Calculated properties

1. Ca3As2P [P-62m, hexagonal]: r2SCAN+rVV10 and r2SCAN (remark: signs depend on the cell's orientation) piezoelectric charge coefficient d11 -0.3 pC/N